Simulation summary

Ca2Zn2GeSn in P-6m2; PBEsol; lowest Γ-point phonon frequency excluding acoustic modes (imaginary reported as negative) -65.52 cm-1
grossite (CaAl4O7), electron carriers; HSE06+SOC; peak τ-scaled power factor σS²/τ at 300 K 2.7 ×10¹⁰ W/(m K² s); peak τ-scaled power factor σS²/τ at 600 K 7.6 ×10¹⁰ W/(m K² s); peak τ-scaled power factor σS²/τ at 900 K 14 ×10¹⁰ W/(m K² s)
YbNiCu4 in F-43m; r²SCAN; real part ε_1 of the complex permittivity for 633 nm light -15; imaginary permittivity ε″ at 633 nm 27
Sc4Li3Zn in P4/mmm; r²SCAN; volume per atom 21 Å³/atom
CaRuFeP2 in I-4m2, neutral missing P atom, 25-atom simulation cell, with respect to the elemental phases; r²SCAN (remark: doubtful: it includes the strain energy of another functional's geometry); E_f 3.8 eV
Sr3Ge2O7 in I4/mmm; r²SCAN; ε_∞ 3.92; ε_ion 12.9; refractive index n 1.98; birefringence 0.010; below-gap reflectance 0.108; electronic dipole polarizability 17.2 Å³ per formula unit
Fe2RhPt6 in C2/m; r²SCAN; ΔH_f -0.2 eV/atom
Zr2Cu2Au in P4/mbm; r²SCAN; real part ε_1 of the complex permittivity for 633 nm light 3.2; imaginary permittivity ε″ at 633 nm 20
ZnSnF6 in R-3; QSGW; calculated band gap E_g 10.1 eV
La2Zn12Al5 in R-3m; r²SCAN; rigidity modulus 42.1 GPa; Young's modulus 108 GPa; Poisson's ratio 0.29; density ρ 6.22 g/cm3; B 84.3 GPa; Ranganathan–Ostoja-Starzewski anisotropy index 0.06
Sr3Y3MgTe8 in R-3m; r²SCAN+rVV10; ħω_p 2.23 eV; root mean square (RMS) electron velocity on the Fermi surface 5.25 ×10⁵ m/s; λ × ρ_0 52.4 ×10⁻¹⁶ Ω m²; minimum plasma energy ħω_p 2.12 eV; max. plasma freq. 2.28 eV; ρλ product along the best axis 50.6 ×10⁻¹⁶ Ω m²
La5Co2Ni in I4/mcm; r²SCAN; molecular-field ordering temperature 896 K; Curie–Weiss temperature 549 K